Within r2SCAN meta-GGA, Sc2FeAl8 (P4/mmm) is found to have a TMF of 707 K, a Curie–Weiss temperature of -364 K and a magnon band width of 365 meV.

Within r2SCAN meta-GGA, Ti6FeS2 (P-62m) is found to have a TMF of 245 K, a Curie–Weiss temperature of 245 K and a magnon band width of 187 meV.

Nb2Co3Rh3 (Pmmm) was studied in r2SCAN meta-GGA, where its TMF equals 543 K, its Curie–Weiss temperature equals 519 K and its magnon band width equals 480 meV.

Within r2SCAN meta-GGA, Rb3NaCd2F9 (P-3m1) is found to have a TMF of 224 K, a Curie–Weiss temperature of 220 K and a magnon band width of 1620 meV.